1. Mg₃Au₂Ag₃ (space group P-62m): DFT (r2SCAN) cell volume 144.9 Å³, number of atoms in the cell 8
2. AgMn₆(P₃O₁₀)(P₂O₇)₂ (space group P2₁/m): r2SCAN+U cell volume 899.8 Å³, number of formula units Z 2
3. Rb₃FeO₄ (space group I-42m): r2SCAN+U cell volume 338.7 Å³, number of atoms in the cell 16
4. graphite (C) (space group P63/mmc): optB88-vdW cell volume (4 atoms) 35.32 Å³
5. Rh₄As₄Te₃S (space group Cm): r2SCAN+D3(BJ)-ATM cell volume 468.1 Å³, number of formula units Z 2, volume per atom 19.50 Å³
6. HgWS2 (space group R3m): r2SCAN+rVV10 cell volume (hexagonal axes) 243.1 Å³, number of formula units Z 3, volume per atom 20.26 Å³
7. Co4PtNi (space group P6/mmm): PET-OMat-S (machine-learned potential) cell volume 71.31 Å³, number of atoms in the cell 6
8. PtSbTe (space group P3m1): r2SCAN+rVV10 cell volume 72.75 Å³, number of atoms in the cell 3
9. rock-salt SnSe (space group Fm-3m): DFT (r2SCAN) cell volume 217.1 Å³, number of formula units Z 4
10. CdSn₃Te₄ (space group P4/mmm): DFT (LDA) cell volume 235.6 Å³, number of atoms in the cell 8
11. Ag₂Li₂Ta₃NbO₁₂ (space group R3): PET-OMat-S (machine-learned potential) cell volume (hexagonal axes) 715.2 Å³, number of formula units Z 3
12. CaBe₂As₂ (space group P-3m1): PET-OMAD-S (machine-learned potential) cell volume (Z = 1) 86.34 Å³
13. thortveitite-type Sc₂Si₂O₇: DFT (PBE) cell volume (22 atoms) 260.1 Å³, volume per atom 11.82 Å³
14. K₃Bi₃ZrS₈ (space group R-3m): r2SCAN+rVV10 cell volume (hexagonal axes) 1243 Å³, number of atoms in the cell 45
15. CuCdAlTe3 (space group Cm): hybrid DFT (HSE06) cell volume 360.4 Å³, number of formula units Z 2
16. Sc₂AsSe (space group P4/mmm): mBEEF cell volume (4 atoms) 82.71 Å³
17. Fe₃CoB₄ (space group Cm): DFT (r2SCAN) (remark: doubtful: it relaxed to a cell whose proportions differ from the given one's by over 8%) cell volume 127.7 Å³, number of formula units Z 2
18. SmMnB₂ (space group Pnma): DFT (r2SCAN) cell volume (Z = 4) 205.9 Å³, volume per atom 12.87 Å³
19. BaGeO₂S (space group Cmcm): DFT (r2SCAN) cell volume 403.8 Å³, number of formula units Z 4
20. C₁₄H₂₀O₆ (space group P-1): r2SCAN+rVV10 cell volume 351.6 Å³, number of formula units Z 1
21. B2O3 (space group R-3c): r2SCAN+rVV10 cell volume (hexagonal axes) 289.5 Å³, number of formula units Z 6
22. BiSb₃Te₄S₂ (space group Pm): MACE-MPA-0+D3(BJ) (machine-learned potential) cell volume 296.5 Å³, number of formula units Z 1
23. CaPtCuSi₂ (space group I-4m2): PET-OMat-S (machine-learned potential) cell volume (Z = 2) 170.1 Å³
24. thortveitite-type Mg₂As₂O₇: DFT (r2SCAN) cell volume 259.6 Å³, number of atoms in the cell 22, volume per atom 11.80 Å³
25. Ba7CaHf8O24 (space group Pm-3m): SevenNet-l3i5+D3(BJ) (machine-learned potential) cell volume (40 atoms) 579.5 Å³, volume per atom 14.49 Å³
26. Ag₃Au₂ (space group P-1): DFT (r2SCAN) cell volume (Z = 2) 173.6 Å³, volume per atom 17.36 Å³
27. SrCaNI (space group R3m): r2SCAN+rVV10 cell volume (hexagonal axes, 12 atoms) 293.3 Å³, volume per atom 24.44 Å³
28. BaHfIr₆Si₄ (space group P6/mmm): PET-OMAD-S (machine-learned potential) cell volume 194.3 Å³, number of formula units Z 1
29. KBiO2 (space group C2/c): DFT (LDA) (remark: doubtful: it relaxed to a cell whose proportions differ from the given one's by over 8%) cell volume (Z = 4) 275.7 Å³
30. Sr₄PbTe₅ (space group I4/mmm): DFT (PBEsol) cell volume (20 atoms) 713.6 Å³
31. Hf₂ZrSiO₈ (space group P2): PET-OMat-S (machine-learned potential) cell volume (Z = 1) 153.6 Å³
32. Nb₅As₆ (space group P6₃/mcm): PET-OMat-S (machine-learned potential) cell volume (22 atoms) 418.9 Å³